crystal  symmetry  theory  result
monoclinic C14H6F8Si  C2/c, no. 15  r2SCAN+rVV10 shifted to the HSE06 gap  n (λ = 589 nm, E at 28° to c) 1.49; nb(589 nm) 1.88; refractive index n at 16° from [100] (λ = 589 nm) 2.03
tetragonal cesium potassium zinc hydride (CsK2ZnH5)  I4/mcm, no. 140  r2SCAN shifted to the HSE06 gap  index of refraction at 589 nm for light polarized perpendicular to the c-axis 1.74; refractive index at 589 nm for light polarized along c 1.77
tetragonal thallium iron bromide (TlFeBr4)  I4_1/amd, no. 141  r2SCAN+U+rVV10 shifted to the HSE06 gap  index of refraction at 589 nm for light polarized perpendicular to the c-axis 2.10; refractive index at 589 nm for light polarized along c 2.19